Simulation summary

Compound	Symmetry	Theory	Result
V2WTa intermetallic	Fm-3m, #225	PET-OMat-S (machine-learned potential)	cell volume (16 atoms) 243.9 Å³
Ni3CuAl4 intermetallic	P4/mmm, #123	SevenNet-0 (machine-learned potential)	cell volume (Z = 1) 99.33 Å³
strontium silver phosphide SrAgP	P-6m2, #187	DFT (PBEsol)	cell volume 68.53 Å³; number of formula units Z 1
magnesium tin oxide MgSnO3	Imma, #74	r2SCAN meta-GGA	cell volume (Z = 4) 226.9 Å³
SrBiSeS	R3m	r2SCAN meta-GGA	cell volume (hexagonal axes) 340.7 Å³; number of formula units Z 3
InGaPBi	Cc, #9	DFT (PBEsol)	cell volume (Z = 4) 445.5 Å³
gold indium sulfide AuIn5S8	F-43m, #216	DFT (PBE)	cell volume (Z = 4) 1345 Å³
gallium aluminum phosphide GaAl2P3	Imm2, #44	DFT (PBE)	cell volume (12 atoms) 250.4 Å³